Computed values

When TlAgSe (Pnma) is calculated with r2SCAN meta-GGA, the dE_g/dP is -9.6 meV/GPa, the calculated band gap volume deformation potential is 0.42 eV and the bulk modulus B is 43.8 GPa.
We ran r2SCAN+rVV10 on C$_{10}$H$_{22}$O$_{4}$SeSn$_{2}$ (P$\bar{1}$) and found that its dE_g/dP is -16.0 meV/GPa, its calculated band gap volume deformation potential is 0.19 eV, its calculated hydrostatic deformation potential of the lowest direct gap (dE/d ln V) is 0.17 eV and its bulk modulus B is 11.8 GPa.
When K$_{3}$Sb$_{4}$O$_{10}$(BO$_{3}$) (P$\bar{1}$) is calculated with r2SCAN meta-GGA, the dE_g/dP is 80.1 meV/GPa, the calculated band gap volume deformation potential is -6.42 eV, the calculated hydrostatic deformation potential of the lowest direct gap (dE/d ln V) is -6.86 eV and the bulk modulus B is 80.2 GPa.
We ran r2SCAN+rVV10 on Ba2InAlSe5 (Cmc21) and found that its dE_g/dP is 9.4 meV/GPa, its calculated band gap volume deformation potential is -0.38 eV, its calculated hydrostatic deformation potential of the lowest direct gap (dE/d ln V) is -0.38 eV and its bulk modulus B is 40.0 GPa.
When germanium nitride (P31c) is calculated with r2SCAN meta-GGA, the dE_g/dP is 58.0 meV/GPa, the calculated band gap volume deformation potential is -10.8 eV, the calculated hydrostatic deformation potential of the lowest direct gap (dE/d ln V) is -10.7 eV and the bulk modulus B is 186 GPa. Experiment gives it a bulk modulus of 178 GPa (α).
We ran r2SCAN+rVV10 on CaGeSe$_{2}$ (Pm) and found that its dE_g/dP is -50.5 meV/GPa, its calculated band gap volume deformation potential is 2.17 eV, its calculated hydrostatic deformation potential of the lowest direct gap (dE/d ln V) is 2.14 eV and its bulk modulus B is 43.0 GPa.
We ran r2SCAN+rVV10 on Ba$_{3}$SiO (Imma) and found that its dE_g/dP is -28.8 meV/GPa, its calculated band gap volume deformation potential is 1.24 eV, its calculated hydrostatic deformation potential of the lowest direct gap (dE/d ln V) is 1.24 eV and its bulk modulus B is 43.1 GPa.
When WOF3 (P212121) is calculated with r2SCAN+U, the dE_g/dP is -64.8 meV/GPa, the calculated band gap volume deformation potential is 2.19 eV, the calculated hydrostatic deformation potential of the lowest direct gap (dE/d ln V) is 2.19 eV, the logarithmic volume derivative of the magnetic moment is -0.06 and the bulk modulus B is 33.8 GPa.
When LaIn3S6 (P21/m) is calculated with r2SCAN meta-GGA, the dE_g/dP is 75.8 meV/GPa, the calculated band gap volume deformation potential is -5.01 eV, the calculated hydrostatic deformation potential of the lowest direct gap (dE/d ln V) is -4.82 eV and the bulk modulus B is 66.1 GPa.
When ThB$_{2}$O$_{5}$ (C2/c) is calculated with r2SCAN meta-GGA, the dE_g/dP is 33.9 meV/GPa, the calculated band gap volume deformation potential is -2.16 eV, the calculated hydrostatic deformation potential of the lowest direct gap (dE/d ln V) is -2.43 eV and the bulk modulus B is 63.9 GPa.
We ran r2SCAN meta-GGA on Ag$_{3}$BiS$_{3}$ (R3c) and found that its dE_g/dP is -106 meV/GPa, its calculated band gap volume deformation potential is 3.23 eV, its calculated hydrostatic deformation potential of the lowest direct gap (dE/d ln V) is 2.49 eV and its bulk modulus B is 30.5 GPa.
We ran r2SCAN meta-GGA on Ag$_{2}$InBSe$_{4}$ (I$\bar{4}$) and found that its dE_g/dP is 51.8 meV/GPa, its calculated band gap volume deformation potential is -3.21 eV, its calculated hydrostatic deformation potential of the lowest direct gap (dE/d ln V) is -3.03 eV and its bulk modulus B is 62.0 GPa.
When zinc metatitanate (R$\bar{3}$c) is calculated with r2SCAN meta-GGA, the dE_g/dP is 14.5 meV/GPa, the calculated band gap volume deformation potential is -3.13 eV, the calculated hydrostatic deformation potential of the lowest direct gap (dE/d ln V) is -2.80 eV and the bulk modulus B is 215 GPa.
We ran r2SCAN+rVV10 on C$_{14}$H$_{16}$B$_{2}$FeO$_{4}$ (C2/m) and found that its dE_g/dP is 25.7 meV/GPa, its calculated band gap volume deformation potential is -0.37 eV, its calculated hydrostatic deformation potential of the lowest direct gap (dE/d ln V) is -0.49 eV and its bulk modulus B is 14.3 GPa.
We ran r2SCAN meta-GGA on Sr$_{2}$TiSnO$_{6}$ (Fm$\bar{3}$m) and found that its dE_g/dP is 26.1 meV/GPa, its calculated band gap volume deformation potential is -4.63 eV, its calculated hydrostatic deformation potential of the lowest direct gap (dE/d ln V) is -4.58 eV and its bulk modulus B is 177 GPa.
We ran r2SCAN meta-GGA on Rb$_{3}$CaZn$_{2}$F$_{9}$ (P$\bar{3}$m1) and found that its dE_g/dP is 43.4 meV/GPa, its calculated band gap volume deformation potential is -3.11 eV, its calculated hydrostatic deformation potential of the lowest direct gap (dE/d ln V) is -3.10 eV and its bulk modulus B is 71.7 GPa.